Calculated properties

* intermetallic Ni3Pt4Al (I4/mmm, tetragonal): r²SCAN density 15.29 g/cm³, energy above competing phases 6 meV/atom, cohesive energy 5.45 eV/atom, states at Fermi level 0.79 per eV per atom
* scandium titanium nitride (ScTi3N4) (Cmmm, orthorhombic): r²SCAN density 5.15 g/cm³, energy above competing phases 11 meV/atom, cohesive energy 6.64 eV/atom, states at Fermi level 0.38 per eV per atom
* mercury tin fluoride (HgSnF6) (R-3, rhombohedral): GGA-PBEsol density 5.808 g/cm³, mean distance to the nearest neighbour 2.022 Å, lattice constant a 5.334 Å, lattice constant c 15.09 Å, mean distance from the Sn site to its 6 nearest neighbours 1.982 Å
* Ti3MoIr4 (R-3m): r²SCAN density 13.89 g/cm³, mean distance to the nearest neighbour 2.568 Å, lattice constant a 4.341 Å, lattice constant c 22.16 Å, mean distance from the Ir site to its first shell of neighbours 2.793 Å